First-principles data

Q: What does HSE06 give for SnPAsO6 (#149)?
A: The theoretical smallest valence-to-conduction band gap at the same k-point is 4.102 eV, the harmonic mean of the directional hole effective masses is 0.527 m₀, the Voigt–Reuss–Hill shear modulus is 66.80 GPa, the Hill Young's modulus EH is 173.7 GPa, the elastic stiffness c11 is 335.2 GPa and the elastic stiffness c12 is 127.6 GPa.

Q: What does HSE06 give for SnFe3Ge (#166)?
A: The theoretical band-gap energy is 0.00 eV.